According to DFT-HSE06, PON (space group P2221) has a calculated least direct gap of 7.09 eV. According to r²SCAN+U, UThF₉ (space group P422) has a calculated least direct gap of 1.54 eV. At the DFT-HSE06 level, MgSn₄O₈B₂ (space group P-4) shows a calculated least direct gap of 3.20 eV. At the r²SCAN+rVV10 level, SnTlCsSe₃ (space group P-1) shows a calculated least direct gap of 2.00 eV. At the DFT-HSE06 level, double perovskite YBa₂SbO₆ shows a calculated least direct gap of 5.83 eV, a calculated band gap with spin-orbit coupling of 5.83 eV, a density of 6.48 g/cm³ and an energy above competing phases of -95 meV/atom. According to DFT-HSE06, Be₇P₂Se₄ (space group P6₃/mmc) has a calculated least direct gap of 3.09 eV. According to DFT-HSE06, BiCsF₄ (space group P-3m1) has a calculated least direct gap of 6.11 eV, a density of 5.75 g/cm³ and an energy above competing phases of 43 meV/atom. According to DFT-r2SCAN, ThSi₂N₄ (space group I-4) has a calculated least direct gap of 3.49 eV. According to DFT-HSE06, 2H-NbLiS₂ has a calculated least direct gap of 1.95 eV. According to DFT-HSE06, ScOHF₂ (space group Pmc2₁) has a calculated least direct gap of 7.46 eV. At the DFT-r2SCAN level, W₂TaNaS₆ (space group P-62m) shows a calculated least direct gap of 1.35 eV. At the DFT-HSE06 level, ThGe2O6 (space group C2/m) shows a calculated least direct gap of 5.74 eV, a density of 7.10 g/cm³ and an energy above competing phases of 62 meV/atom. At the vdW-DF-cx level, Ga₃InSeS₃ (space group P3m1) shows a calculated least direct gap of 1.08 eV. According to DFT-HSE06, FeTlSe₂ (space group C2/m) has a calculated least direct gap of 1.92 eV. According to DFT-HSE06, Cu₂SiSe₃ (space group Cc) has a calculated least direct gap of 1.48 eV. According to DFT-HSE06, KBrF₄ (space group I4/mcm) has a calculated least direct gap of 5.14 eV.